Ga$_{2}$Cu$_{3}$Ni$_{6}$Si (space group #71) was studied in r²SCAN, where its unit cell volume (24 atoms) equals 266.9 Å³. Within PET-MAD-S 1.6 (machine-learned potential), Li6MoO6 (space group R-3) is found to have a unit cell volume (hexagonal axes, Z = 3) of 377.5 Å³ and a volume per atom of 9.681 Å³. Within PBE, PdLiSi (space group #63) is found to have a unit cell volume of 165.5 Å³ and a number of atoms in the cell of 12. Mg4Sc3Ag (space group Im-3m) was studied in r²SCAN-L, where its unit cell volume equals 349.2 Å³ and its number of formula units Z equals 2. LiTi3S6 (space group P-3m1) was studied in r²SCAN+rVV10, where its unit cell volume equals 177.9 Å³ and its number of atoms in the cell equals 10. InCuS$_{2}$ (space group #1) was studied in MACE-MPA-0 (machine-learned potential), where its unit cell volume (Z = 4) equals 350.9 Å³. SnGe$_{5}$C$_{2}$ (space group #35) was studied in HSE12s, where its unit cell volume equals 286.7 Å³, its number of formula units Z equals 2 and its volume per atom equals 17.92 Å³. Pt5Ag3 (space group R-3m) was studied in PBEsol, where its unit cell volume (hexagonal axes, 24 atoms) equals 369.8 Å³. Within PET-OMAD-S (machine-learned potential), rock-salt SnS (space group Fm-3m) is found to have a unit cell volume (8 atoms) of 189.0 Å³. Pd (space group #225) was studied in PBEsol, where its unit cell volume equals 58.19 Å³ and its number of atoms in the cell equals 4. Within r²SCAN, TcNbPbKO$_{6}$ (space group #129) is found to have a unit cell volume of 254.6 Å³, a number of atoms in the cell of 20 and a volume per atom of 12.73 Å³. (C2H10N2)(Br2)Br2 (space group C2/m) was studied in r²SCAN+rVV10, where its unit cell volume (Z = 2) equals 474.5 Å³. Zr$_{5}$C$_{2}$N$_{3}$ (space group #187) was studied in optB86b-vdW, where its unit cell volume equals 127.5 Å³ and its number of formula units Z equals 1. Within MACE-MPA-0 (machine-learned potential), Ag$_{4}$Mg$_{6}$Ba (space group #187) is found to have a unit cell volume of 255.9 Å³, a number of formula units Z of 1 and a volume per atom of 23.26 Å³. Within HSE06, SnCoMn$_{2}$ (space group #216) is found to have a unit cell volume (16 atoms) of 243.4 Å³ and a volume per atom of 15.21 Å³. La2O2(CO3) (space group Cmcm) was studied in r²SCAN+D4, where its unit cell volume (Z = 4) equals 457.6 Å³.